Calculations on Ca8MgCd3As4Te6 (P3m1) with r2SCAN+rVV10 yield a bulk modulus B_0 of 48 GPa.